## MgHgSeTe [R3m]
DFT-PBEsol results
softest optical mode frequency at q = 0 (negative if unstable): 30.37 cm-1
isotropically averaged linear thermal expansion coefficient (TEC) at 300 K: 3.925 ppm/°C
overall Grueneisen parameter (T = 300 K): 0.378
Cp (300 K): 95.76 J/(mol K)
S(298.15 K): 174.28 J/(mol K)

## Li₃Ge [Fm3̄m]
PET-MAD, harmonic, on a structure that the potential relaxed and DFT didn't results
ω_upper/ω_lower of the lowest phonon gap (MLIP, 1 if none): 1.4
vibrational zero-point energy calculated with a machine learning force field: 49.7 meV/atom
harmonic lattice entropy at 298 K from ML force field phonons: 96.4 J/(mol K)

## Mg₂InNbO₆ [R3]
a learned potential, harmonic, at constant volume, on a structure that the potential relaxed and DFT didn't results
MLIP harmonic CV(298 K): 186 J/(mol K)

## Ba₃In₂P₄ [Pnnm]
a learned potential, harmonic, at constant volume, on a structure that the potential relaxed and DFT didn't results
MLIP harmonic CV(298 K): 211.5 J/(mol K)

## NaYS2 [R-3m], at 1 GPa
PET-OMAD-S (machine-learned potential) results
S(298.15 K): 120.00 J/(mol K)

## KBaP [P6̄2m]
a learned potential, quasi-harmonic to first order, at constant pressure, on a structure that the potential relaxed and DFT didn't results
heat capacity at constant pressure at 300 K by a learned potential: 74.4 J/(mol K)

## SrAlSiH [P3m1], temperature: 300
self-consistent phonons (a learned potential corrected by r²SCAN, on DFT's structure as the potential relaxed it when warm) results
S_vib (300 K, SCPH, r2SCAN-corrected MLIP): 89.2 J/(mol K)
onset temperature of phonon stability (SCPH, ML potential corrected to r²SCAN): 0.0 K

## HfNbC₂ [P4/mmm]
PET-OMAD-S (machine-learned potential) results
softest optical mode frequency at q = 0 (negative if unstable): 178.2 cm-1
isotropically averaged linear thermal expansion coefficient (TEC) at 300 K: 6.453 ppm/°C
linear thermal expansion coefficient perpendicular to the c axis at 300 K: 6.768 ppm/°C
linear thermal expansion coefficient parallel to the c axis at 300 K: 5.825 ppm/°C
overall Grueneisen parameter (T = 300 K): 1.825
Cp (300 K): 75.84 J/(mol K)